| compound | space group | theory | result |
|---|---|---|---|
| wurtzite-stannite CdCu$_{2}$SiS$_{4}$ | - | HSE06 | unit cell volume (Z = 2) 311.8 Å³ |
| Cr$_{4}$N | Cmmm | SCAN+rVV10 | volume of the conventional unit cell 101.9 Å³; number of atoms in the cell 10; volume per atom 10.19 Å³ |
| CsHPO$_{3}$F | P$\bar{1}$ | r²SCAN | cell volume 227.9 Å³; number of atoms in the cell 14 |
| CeOS | F$\bar{4}$3m | PBE | cell volume (Z = 4) 231.9 Å³ |
| Ag2ZnIn2S5 | C2221 | r²SCAN | volume of the unit cell (40 atoms) 938.8 Å³ |
| IrLa$_{4}$Br$_{5}$ | C2/m | r²SCAN+rVV10 | unit cell volume (Z = 2) 677.8 Å³; volume per atom 33.89 Å³ |
| PtTaHfSe$_{6}$ | Cm | PBE+D3(BJ) | unit cell volume (Z = 2) 401.1 Å³ |
| BiCa$_{2}$SbO$_{7}$ | Imma | SevenNet-0 (machine-learned potential) | volume of the conventional unit cell 614.8 Å³; number of atoms in the cell 44; volume per atom 13.97 Å³ |